First-principles data

CsYCdTe₃ (Cmcm) (absolute temperature 300 K) was studied in r²SCAN+rVV10, where its 50% thermal conductivity accumulation frequency at 100 nm grain size equals 37 1/cm and its 90% thermal conductivity accumulation frequency at 100 nm grain size equals 131 1/cm.